Co4Fe3Ni (space group P-4m2) | HSE06 (remark: another spin order may be lower) | magnetic moment 16.51 μB per formula unit
Zn$_4$FeHf$_5$ (space group P4/mmm, tetragonal) | r2SCAN | total spin moment 0.53 μB/formula unit
InZn$_2$NaTe$_4$ (space group I$\bar{4}$2m, tetragonal) | HSE06 | total magnetic moment 0.00 μB/formula unit
Ni9P8 (space group Fm-3m) | PBE | total magnetic moment per formula unit 0.00 μB
Gd2Ni3GeSi (space group P21/c) | PBE+U (remark: another spin order may be lower) | magnetic moment 14.62 μB per formula unit
MnNaRbCl$_6$ (space group P312, trigonal) | r2SCAN+U+rVV10 | net magnetic moment per formula unit 3.00 μB
L-antimony(III) oxyfluoride (space group Pnma, orthorhombic) | r2SCAN | magnetic moment per formula unit 0.00 μB
Tl$_2$TeO$_3$ (thallium tellurite) (space group P$\bar{3}$, trigonal) | r2SCAN | net moment per formula unit 0.00 μB
NaIOF$_2$ (space group Cmcm, orthorhombic) | r2SCAN | net magnetic moment per formula unit 0.00 μB
Co$_3$ScGeC (space group P6/mmm, hexagonal) | r2SCAN | total magnetic moment 0.00 μB/formula unit
VO$_4$Cl (space group Cc, monoclinic) | r2SCAN+rVV10 | total spin moment per formula unit 0.00 μB
RuPaSb (space group Pnma, orthorhombic) | r2SCAN | net magnetic moment 0.00 μB/formula unit
C15 Mn$_2$Zr | r2SCAN | magnetic moment per formula unit 2.65 μB
TaK$_3$S$_4$ (space group Pnma, orthorhombic) | r2SCAN+rVV10 | total magnetic moment 0.00 μB per formula unit
AlGa (space group Cmc2$_1$, orthorhombic) | r2SCAN | total spin moment 0.00 μB per formula unit
BaGa6 (space group P4/mmm) | r2SCAN | net moment 0.00 μB/formula unit
Zr2Ir6Pt7Al5 (space group P4/mmm) | r2SCAN | net moment 0.00 μB/formula unit
L12 Pt$_3$Mn (space group Pm$\bar{3}$m, cubic) | LDA | total magnetic moment per formula unit 4.13 μB
AlMn$_4$SiO$_8$ (space group P$\bar{1}$, triclinic) | PBE+U (remark: another spin order may be lower) | magnetic moment 0.99 μB per formula unit
half-Heusler LiMgSb (space group F-43m) | r2SCAN+rVV10 | total spin moment 0.00 μB per formula unit
CuAl$_2$Co (space group P$\bar{6}$m2, hexagonal) | r2SCAN (remark: another spin order may be lower) | net magnetic moment per formula unit 0.78 μB
Pb$_2$RaCl$_6$ (space group P$\bar{3}$m1, trigonal) | r2SCAN+rVV10 | net magnetic moment 0.00 μB per formula unit
CsTiO$_4$H$_3$ (space group R$\bar{3}$m, rhombohedral) | HSEsol | magnetic moment 0.00 μB/formula unit
Cs4KGdO4 (space group R3) | PBE | magnetic moment 7.0 μB/formula unit